Simulation summary

r2SCAN+rVV10 predicts that the single-layer Bi2Te3/Re (10-10) interface (remark: the sheet didn't stay whole) has an unrelaxed work of adhesion of 3.43 J/m², an interlayer distance of 1.91 angstrom, a work function Φ of the contact of 4.84 eV and a vacuum level shift on adding the 2D layer of -0.270 eV. r2SCAN+rVV10 gives the single-layer ZrSe2/Pb (111) interface an unrelaxed work of adhesion of 0.535 J/m², an interlayer distance of 3.12 angstrom, a work function Φ of the contact of 3.86 eV and a vacuum level shift on adding the 2D layer of 1.22 eV. r2SCAN+rVV10 gives the single-layer MoSSe (Se side down)/Ca2N interface an unrelaxed work of adhesion of 1.18 J/m², an interlayer distance of 2.71 angstrom, a work function Φ of the contact of 3.56 eV and a vacuum level shift on adding the 2D layer of 1.26 eV. r2SCAN+rVV10 gives the single-layer α-In2Se3 (octahedral In down)/TiSe2 interface an unrelaxed work of adhesion of 0.245 J/m², an interlayer distance of 3.37 angstrom, a work function Φ of the contact of 5.53 eV and a vacuum level shift on adding the 2D layer of -1.38 eV. r2SCAN+rVV10 gives the single-layer WSi2N4/V (100) interface an unrelaxed work of adhesion of 1.04 J/m², an interlayer distance of 2.26 angstrom, a work function Φ of the contact of 3.93 eV and a vacuum level shift on adding the 2D layer of -0.845 eV. r2SCAN+rVV10 gives monolayer GaS on Pd(111) an unrelaxed work of adhesion of 1.140 J/m², an interlayer distance of 2.22 angstrom, a work function Φ of the contact of 5.358 eV and a vacuum level shift on adding the 2D layer of -0.677 eV. r2SCAN+rVV10 predicts that the single-layer ZrS2/Td-WTe2 interface has an unrelaxed work of adhesion of 0.252 J/m², an interlayer distance of 3.331 angstrom, a work function Φ of the contact of 4.701 eV and a vacuum level shift on adding the 2D layer of 0.616 eV. r2SCAN+rVV10 predicts that the single-layer SnO/HfN (100) interface has an unrelaxed work of adhesion of 1.09 J/m², an interlayer distance of 2.97 angstrom, a work function Φ of the contact of 2.25 eV and a vacuum level shift on adding the 2D layer of 1.30 eV. r2SCAN+rVV10 gives the single-layer WS2/Cr (110) interface an unrelaxed work of adhesion of 1.682 J/m², an interlayer distance of 2.162 angstrom, a work function Φ of the contact of 5.121 eV and a vacuum level shift on adding the 2D layer of -0.556 eV.